First-principles data

With r²SCAN, we obtain for Zr2ZnN [R-3m] a bare plasma frequency ω_pl of 3.93 eV, a Fermi-surface rms average of v_F of 4.70 ×10⁵ m/s, a resistivity–mean free path product (ρλ) of 15.7 ×10⁻¹⁶ Ω m², a lowest Drude plasma frequency of 3.40 eV, a largest principal plasma frequency of 4.16 eV and an electrical resistivity times electron mean free path (ρ·λ) for transport along the best axis of 13.9 ×10⁻¹⁶ Ω m².
With r²SCAN, we obtain for YZnGa [P63/mmc] an interband ε_2 at 3 eV of 11 and an interband ε_2 at 5 eV of 10.